Calculated properties

formula; space group; case; method; CBM deformation potential E_def [eV]
Cu2PdWSe4; P-42m; temperature: 300, bands: hse06, carriers: electrons, doping: 19; strained cells' levels (r²SCAN, without spin-orbit coupling); 2.2
LiSrP; P63/mmc; temperature: 600, bands: hse06, carriers: electrons, doping: 19; strained cells' levels (r²SCAN, without spin-orbit coupling); 3.1